With r2SCAN, we obtain for Ni5Pt6 (P1) a bulk modulus B of 219 GPa. Calculations on SiGe (100) contacted by Ta2Si with r2SCAN yield an interfacial energy per unit area (γ_int) of 1.36 J m⁻². Calculations on HfTa3Si2 (Fmm2) with r2SCAN+SOC yield a density of states within about 0.2 eV of the Fermi energy of 0.529 states/eV per atom. Calculations on MgCd2Zn3S6 (#25) with r2SCAN (remark: without LO-TO splitting) yield a highest-frequency Γ mode without LO–TO splitting of 399 cm^-1.